Simulation summary

Formula  Space group  Case  Theory  Remark  Result
HgAt₂  No. 122  -  DFT-LDA  -  theoretical smallest direct gap 0.615 eV
Pb(XeF₂)₃(AsF₆)₂  No. 12  -  r²SCAN+rVV10  -  electron mass (along a) 0.82 m_e; electron mass (along b) 1.3 m_e; electron mass (normal to the ab plane) 9.2 m_e
Gd₃MnAlS₇  No. 173  at 600 K  r2SCAN meta-GGA  -  frequency below which heat is carried in 100 nm grains (50%) 38 cm-1; frequency below which heat is carried in 100 nm grains (90%) 96 cm-1
Sr3NpZr2N6  C2/m  -  r2SCAN meta-GGA  -  nearest neighbours (Zr–N) 2.30 Å; nearest neighbours (Np–N) 2.36 Å; nearest neighbours (Sr–N) 2.62 Å
CdIn2GeN4  I-42m  holes  r²SCAN+SOC  The undoped crystal's own electrons and holes change the coefficient by 10 μV/K or more up to 10¹⁹ per cm³ at 600 K and up to 10²⁰ at 900 K, and the second set's often at heavier doping and lower temperature too. Those values, of which some even have their sign reversed, hang on the gap, and on giving electrons and holes the same relaxation time. r2SCAN usually makes a gap too narrow. HSE06 gives these bands a gap of 1.16 eV  Seebeck coefficient at 300 K (doping 1e+18 per cm³) 626 μV/K; Seebeck coefficient at 300 K (doping 1e+19 per cm³) 434 μV/K; Seebeck coefficient at 300 K (doping 1e+20 per cm³) 274 μV/K; Seebeck coefficient at 300 K (doping 1e+21 per cm³) 143 μV/K
ScPS₄ (scandium thiophosphate)  No. 2  -  r²SCAN+rVV10  -  highest phonon frequency 628 cm-1; highest longitudinal phonon frequency at gamma 628 cm-1; mean phonon frequency 271 cm-1; Debye temperature of the mean phonon frequency 520 K; widest phonon gap 91 cm-1; zero point energy 50.5 meV/atom
Hg2BrF2  P-1  -  r²SCAN+rVV10 shifted to the HSE06 gap  -  refractive index at 589 nm (at 12° from b) 2.07; refractive index at 589 nm (at 9° from a) 2.25; refractive index at 589 nm (at 13° from c) 2.33
AuAg2S2  C2/m  -  r²SCAN-L  doubtful: it includes the strain energy of another functional's geometry  energy of formation -0.08 eV per atom
FeAs (iron arsenide)  No. 194  (101̄1) facet  r2SCAN meta-GGA  -  work function 4.84 eV
Y3RuO7  Amm2  -  r2SCAN meta-GGA  -  gap slope with pressure -3.2 meV/GPa; theoretical gap slope with log volume 0.38 eV; theoretical least direct gap slope with log volume -0.36 eV; log moment slope with log volume -0.03; hydrostatic bulk modulus 121 GPa
PbSnWO₆  No. 163  -  r²SCAN shifted to the HSE06 gap  -  theoretical onset above band gap 1.11 eV; onset of direct absorption at 10 per μm 3.81 eV; direct absorption at 589 nm 0.00 per μm; efficiency of an ideal solar cell 0.5 μm thick by direct absorption 3.0 %
AgAu₆Ge  No. 123  -  r2SCAN meta-GGA  -  bulk modulus 131 GPa
Ag2In2TeSe3  C2  -  r²SCAN+rVV10  -  shear modulus 12.6 GPa; Young's modulus 35.0 GPa; Poisson ratio 0.39; density 5.80 g/cm³; hydrostatic bulk modulus 50.8 GPa; universal anisotropy index 1.1
Ba₁₂FeSi₃S₂₀  No. 6  at 600 K  r²SCAN+rVV10  -  median free path (heat carriers) 16 nm; median speed (heat carriers) 2.2 km/s; median lifetime (heat carriers) 6.6 ps
Np2PuScP4  P2/m  -  r2SCAN meta-GGA  -  energy above hull 0.0 meV/atom; cohesive energy 5.24 eV/atom; density 8.15 g/cm³; formation energy with spin-orbit coupling -1.534 eV/atom
BaSc₄Al₅  No. 123  -  r2SCAN meta-GGA  -  width of hyperbolic range 0.00 eV; mean interband ε2 from 800 to 2500 nm 28
Sr2Pd7Al12  P-6  -  r2SCAN meta-GGA  -  absorption of a small sphere in water (400 to 700 nm) 18 μm²/μm³; absorption of a small sphere in water (700 to 1350 nm) 4.6 μm²/μm³
MnB4O7  Cmcm  -  r²SCAN+U shifted to the HSE06 gap  -  onset of direct absorption at 1 per μm 6.68 eV; theoretical onset above band gap 0.11 eV; onset of direct absorption at 10 per μm 8.13 eV; direct absorption at 589 nm 0.00 per μm; efficiency of an ideal solar cell 0.5 μm thick by direct absorption 0.0 %
KTaS5  P21/c  Se on S's site, site 4e at 0.45 0.08 0.05, in the growth that favours it most  r²SCAN with HSE06 band edges  further charges may be stable  formation energy with Fermi level in mid gap 0.13 eV
CaNi₂Si  No. 63  -  r2SCAN meta-GGA  -  quadrupole coupling size (Ni) 15.2 MHz; highest NQR line (Ni) 8.08 MHz; field gradient Vzz (Si) 3.12 ×10²¹ V/m²; field gradient's asymmetry (Si) 0.09
Y₃CuAl₄  No. 59  -  r2SCAN meta-GGA  -  resistivity times mean free path along worst axis 29.0 ×10⁻¹⁶ Ω m²
Sn2SeS  Pmc21  -  r²SCAN+rVV10  -  net moment 0.00 μB per atom
In₂TeSe₂  No. 109  p-type carriers  r²SCAN+SOC  -  highest power factor over relaxation time (with a coefficient of at least 100 microvolt per K, 300 K) 2.6 ×10¹⁰ W/(m K² s)
Ti5Sn3N  P63/mcm  -  r2SCAN meta-GGA  -  interband ε2 (0.5 eV) 49; interband ε2 (0.75 eV) 29; interband ε2 (1 eV) 30; interband ε2 (1.25 eV) 29; interband ε2 (1.5 eV) 22; interband ε2 (2 eV) 18